## GdAu2Si2 (gadolinium gold silicide) (space group P4/nmm)
GGA-PBEsol results
unit cell volume: 184.3 Å³
number of atoms in the cell: 10

## BaAcAl6 (space group P4/nmm)
r²SCAN results
unit cell volume (16 atoms): 396.0 Å³
volume per atom: 24.75 Å³